r2SCAN gives Ti4ZnC2S (P-6m2) an energy above the convex hull of 40 meV atom⁻¹, a cohesion energy of 5.81 eV atom⁻¹, a D(EF) of 0.37 per eV per atom, a Sommerfeld constant without mass enhancement of 6.88 mJ/(mol K²) and a mass per unit volume of 4.95 g/cm3.